First-principles data

crystal & space group & case & functional & remark & result & measured \\
\hline
ordered In$_{0.5}$Al$_{0.5}$N & Pna2$_1$, #33 & point defect V$_{\mathrm{N}}$, Wyckoff position 4a (0.1, 0.15, 0.41) & r2SCAN with HSE06 band edges & - & ε(3+/2+) − E$_v$ 0.62 eV; E$_c$ − ε(3+/2+) 2.16 eV; ε(2+/+) − E$_v$ 0.68 eV; E$_c$ − ε(2+/+) 2.10 eV; ε(+/0) − E$_v$ 2.75 eV; E$_c$ − ε(+/0) 0.03 eV & - \\
Tl$_3$PbCl$_5$ & P4$_1$, #76 & - & r2SCAN + spin-orbit coupling & - & VB spin splitting 14 meV; conduction-band spin splitting 36 meV; SOC-induced spin-splitting parameter α (conduction band) 0.25 eV Å & - \\
Cd$_2$ZnSeTe$_2$ & I$\bar{4}$m2, #119 & in the unit cell of Hg$_2$ZnSeTe$_2$ & LDA & without LO-TO splitting & highest phonon wavenumber at q = 0 (without LO–TO splitting) 190 cm-1 & - \\
C12H12CdN4O5S & P-1 & - & r2SCAN+rVV10 & - & hull distance 203 meV atom⁻¹; cohesive energy of the solid 4.89 eV per atom; ρ 1.94 g cm⁻³ & - \\
magnesium boronitride & P4/mmm, #123 & point defect V$_{\mathrm{Mg}}$, 2h site at (0.5, 0.5, 0.26) & r2SCAN with HSE06 band edges & further charges may be stable & ZPL (e⁻ capture at q = -1) 0.30 eV; reorganization energy for electron capture by the q = -1 defect 0.57 eV; avg. phonon energy (e⁻ capture at q = -1) 58 meV; lower-bound Huang-Rhys factor for capture of an electron by the defect with charge -1 9.8; classical energy barrier to non-radiative electron capture by the defect in charge state -1 0.03 eV & - \\
Ba2ZnF6 & P-3m1 & +1.5% uniaxial strain along [0001] & r²SCAN & - & static relative permittivity 13.4 & - \\
Ti$_4$Cu$_2$In$_5$ & P2/m, #10 & - & r²SCAN & - & log-log slope of magnetic moment versus volume 2.92; bulk modulus −V(∂P/∂V) 99.0 GPa & - \\
MgRh$_6$Zn$_5$ & Immm, #71 & - & r²SCAN & - & DOS at E$_F$ 0.51 per eV per atom & - \\
NaSrInBr$_4$ & Imma, #74 & - & r2SCAN+rVV10 & - & hull distance 90 meV atom⁻¹; cohesive energy of the solid 3.34 eV per atom; ρ 3.74 g cm⁻³ & - \\
SrLa2Te4 & Cmcm & - & r2SCAN+rVV10 & - & energy spacing of the two uppermost valence bands 0.09 eV & - \\
ZnIn$_8$ & I4/mmm, #139 & - & r²SCAN & - & ρ 7.10 g cm⁻³ & - \\
CoNi$_5$Al$_6$ & Cmmm, #65 & - & r²SCAN & - & nearest-neighbour Co–Al distance 2.47 Å; nearest-neighbour Ni–Al distance 2.47 Å & - \\
Ca$_2$Pt$_4$CuGe$_3$ & P$\bar{4}$m2, #115 & - & r²SCAN & - & density of states at the Fermi level with spin-orbit coupling 0.55 per eV per atom & - \\
hafnium metal & P6$_3$/mmc, #194 & - & r²SCAN & metallic, and in good metals electrons carry most of the heat & electronic thermal conductivity LσT at 300 K (Wiedemann–Franz) 14 W/m-K; Pugh's ratio B/G 1.99; speed of sound (longitudinal) 3.74 km s⁻¹; transverse sound velocity 2.05 km s⁻¹; mean sound speed 2.29 km s⁻¹; characteristic Debye temperature Θ 241 K; κ$_L$,min 0.55 W/m-K & Hf (hcp, P63/mmc): longitudinal speed of sound = 3671 m/s (293 K), transverse speed of sound = 2000 m/s, or 2 km/s; Hf (hex, P63/mmc): Debye temperature = 252 K \\
Ce$_8$C$_4$O$_3$ & C2/m, #12 & - & r²SCAN & - & magnetic moment 0.47 μB/atom & - \\
α-AgI$_3$O$_8$ & - & - & HSE06 & - & calculated band gap 3.73 eV & - \\
downeyite (selenious anhydride) & - & 300 K & r2SCAN+rVV10 & - & median speed of heat-carrying phonons along the lowest-κ direction 1.4 km s⁻¹; median heat-carrier lifetime in the least thermally conductive direction 5.8 ps & - \\
ZrCu$_4$Al & F$\bar{4}$3m, #216 & point defect Sn$_{\mathrm{Al}}$, site fraction 1/4 & r²SCAN & - & cell parameter a 6.954 Å; avg. dopant–NN distance (16 neighbors) 2.958 Å; relative change in volume per atom 1.745 % & - \\
Cs$_2$NaGdSb$_2$ & Ibam, #72 & - & r2SCAN+rVV10 & - & hull distance 0.0 meV atom⁻¹; cohesive energy of the solid 2.95 eV per atom; ρ 4.58 g cm⁻³; ΔH$_f$ (incl. SOC) -0.858 eV per atom & - \\
La$_2$CF$_2$ & P$\bar{3}$m1, #164 & - & HSE06 & - & calculated band gap 1.57 eV & - \\
ordered Ga$_{0.5}$Al$_{0.5}$N & Pmc2$_1$, #26 & -3% (001) biaxial strain & r²SCAN & - & mean atomic volume 10.4 A^3/atom & - \\
Y6RhS4 & Cmcm & - & r²SCAN & - & elastic shear modulus 44.5 GPa; elastic modulus (E) 114 GPa; Poisson ratio 0.28; ρ 5.09 g cm⁻³; bulk modulus −V(∂P/∂V) 84.7 GPa & - \\
Rb$_2$GeS$_3$ & C2/m, #12 & point defect Sb$_{\mathrm{Ge}}$ & DD-RSH-CAM & further charges may be stable & ε(+/-) − E$_v$ 2.77 eV; E$_c$ − ε(+/-) 2.01 eV & - \\
MgNi4O5(O2)2 & P2/c & - & r2SCAN+U & - & CBM effective mass 1.70 m_0 & - \\
LaMg$_2$Ag$_3$ & P4/mmm, #123 & - & r²SCAN & - & plasma frequency 5.65 eV; v$_F$,rms 7.12 ×10⁵ m/s; λ × ρ$_0$ 12.0 ×10⁻¹⁶ Ω m²; plasma frequency along the direction where it is lowest 4.43 eV; plasma frequency along the direction where it is highest 6.17 eV; ρλ product along the best axis 10.3 ×10⁻¹⁶ Ω m² & - \\
güggenite (Cu$_2$MgO$_3$) & - & - & r2SCAN+U & - & maximum local magnetic moment 0.63 μ_B; μ$_{0M}$ 0.00 T; lowest energy among non-FM spin configurations, referenced to FM -85 meV per magnetic atom & ordered moment = 0.32 μB (for Cu) \\
Ti$_6$P$_3$Se$_4$S$_2$ & C2/m, #12 & - & PET-OMat-S (machine-learned potential) & doubtful: it includes the strain energy of another functional's geometry & formation energy -1.18 eV per atom & - \\
Hf$_5$Ge$_3$P & P6$_3$/mcm, #193 & - & r²SCAN & - & abs. cross section per particle volume (small sphere in water, 400–700 nm) 12 μm²/μm³; abs. cross section per particle volume (small sphere in water, 700–1350 nm) 4.8 μm²/μm³ & - \\
BiGaO$_3$ & Pnma, #62 & (010) face, alt. termination & r²SCAN & may be polar & E$_{surf}$ 1.10 J/m^2 & - \\
Sn$_2$GeC$_9$ & P3m1, #156 & - & rMS-RPBEl & - & mean atomic volume 9.7 A^3/atom & - \\
Ta$_6$MnFe & I4/mmm, #139 & - & r²SCAN & - & magnetic moment 0.00 μB/atom & - \\
monoclinic Cs₂SSeTe & Cc & - & HSE06 & - & average S nearest-neighbor distance 2.210 Å; average Te nearest-neighbor distance 2.585 Å & - \\